Q: What does PBEsol give for tetragonal Mo3Ir2 (space group P4/mmm, no. 123)?
A: The cell volume (10 atoms) is 147.8 Å³ and the volume per atom is 14.78 Å³.

Q: What does EAM (force field) give for triclinic CuNiPt2 (space group P-1, no. 2)?
A: The cell volume is 101.5 Å³ and the number of formula units Z is 2.